Crystal, Symmetry, Method, V/N [Å³/atom]
CrB-type YCo, -, r²SCAN, 21
RbKBe2Cl6, C2/c, r²SCAN+rVV10, 28